With r2SCAN+U+rVV10, we obtain for TlCu2TcCl8 (P-1) an average volume of thallium atoms by Bader partitioning of 31.5 Å³, an average volume of copper atoms by Bader partitioning of 13.2 Å³, an average volume of technetium atoms by Bader partitioning of 12.4 Å³ and an average volume of chlorine atoms by Bader partitioning of 27.4 Å³.
Calculations on S2 Se4 W3 (P-6m2) with r2SCAN+rVV10 yield an average volume of tungsten atoms by Bader partitioning of 13.7 Å³, an average volume of selenium atoms by Bader partitioning of 24.7 Å³ and an average volume of sulfur atoms by Bader partitioning of 21.7 Å³.
With r2SCAN meta-GGA, we obtain for HfTiSi (P-62m) an average volume of hafnium atoms by Bader partitioning of 16.0 Å³, an average volume of titanium atoms by Bader partitioning of 11.8 Å³ and an average volume of silicon atoms by Bader partitioning of 23.5 Å³.
Calculations on Ca2SnS4 (Ama2) with r2SCAN+rVV10 yield an average volume of calcium atoms by Bader partitioning of 14.2 Å³, an average volume of tin atoms by Bader partitioning of 16.6 Å³ and an average volume of sulfur atoms by Bader partitioning of 31.0 Å³.
With r2SCAN+rVV10, we obtain for C15H19NO2 (P-1) an average volume of carbon atoms by Bader partitioning of 7.9 Å³, an average volume of hydrogen atoms by Bader partitioning of 6.4 Å³, an average volume of oxygen atoms by Bader partitioning of 16.2 Å³ and an average volume of nitrogen atoms by Bader partitioning of 10.9 Å³.
With r2SCAN meta-GGA, we obtain for Rh1 Se1 Zr3 (Cmcm) an average volume of zirconium atoms by Bader partitioning of 17.2 Å³, an average volume of rhodium atoms by Bader partitioning of 28.1 Å³ and an average volume of selenium atoms by Bader partitioning of 24.7 Å³.
With r2SCAN meta-GGA, we obtain for Na2 O7 Sr1 V2 (R32) an average volume of sodium atoms by Bader partitioning of 9.9 Å³, an average volume of strontium atoms by Bader partitioning of 18.3 Å³, an average volume of vanadium atoms by Bader partitioning of 7.8 Å³ and an average volume of oxygen atoms by Bader partitioning of 20.3 Å³.
With r2SCAN meta-GGA, we obtain for Ag2 Ir1 Sn8 (P-1) an average volume of iridium atoms by Bader partitioning of 24.0 Å³, an average volume of silver atoms by Bader partitioning of 23.2 Å³ and an average volume of tin atoms by Bader partitioning of 26.7 Å³.
Calculations on Ga2 Ge4 O14 Ra3 (P321) with r2SCAN meta-GGA yield an average volume of radium atoms by Bader partitioning of 27.0 Å³, an average volume of gallium atoms by Bader partitioning of 8.9 Å³, an average volume of germanium atoms by Bader partitioning of 7.3 Å³ and an average volume of oxygen atoms by Bader partitioning of 14.7 Å³.
Calculations on NaEuTi2O6 (Pmn21) with r2SCAN meta-GGA yield an average volume of sodium atoms by Bader partitioning of 7.8 Å³, an average volume of europium atoms by Bader partitioning of 14.5 Å³, an average volume of titanium atoms by Bader partitioning of 6.7 Å³ and an average volume of oxygen atoms by Bader partitioning of 12.7 Å³.
Calculations on Ca3 Ga8 Pd3 (C2/m) with r2SCAN meta-GGA yield an average volume of calcium atoms by Bader partitioning of 13.4 Å³, an average volume of palladium atoms by Bader partitioning of 22.7 Å³ and an average volume of gallium atoms by Bader partitioning of 18.7 Å³.
With r2SCAN+U+rVV10, we obtain for Cd1 Cl6 Cs2 Mn1 (Fm-3m) an average volume of cesium atoms by Bader partitioning of 35.4 Å³, an average volume of cadmium atoms by Bader partitioning of 15.5 Å³, an average volume of manganese atoms by Bader partitioning of 11.2 Å³ and an average volume of chlorine atoms by Bader partitioning of 29.3 Å³.